Calculated properties

Compound; Symmetry; Functional; Remark; Energy of the lowest plasmon for the best-conducting or the mean polarisation [eV]
Sc4Si7; Fmm2; r2SCAN, for the best-conducting or the mean polarisation; above a zero of ε1 at 1.18 eV that is too damped to count; 17.00